rock salt ClCu | DFT-r2SCAN | density: 5.01 g/cm³ | energy above competing phases: 194 meV/atom | cohesive energy: 3.01 eV/atom; vs measured: ClCu (F-43m): cohesive energy 143 kcal/mol (four-coordinate structure); ClCu (γ, zincblende, F-43m): density 4.14 g/cm³